r2SCAN gives VPd3Pt4 [C2/m, monoclinic] an ω_p of 3.36 eV, a root-mean-square Fermi velocity of 2.80 ×10⁵ m/s, a figure of merit ρ_0λ of 13.6 ×10⁻¹⁶ Ω m², a smallest principal plasma frequency of 3.08 eV, a max. plasma freq. of 3.50 eV and a product of resistivity and electron mean free path along the most favourable axis of 12.6 ×10⁻¹⁶ Ω m².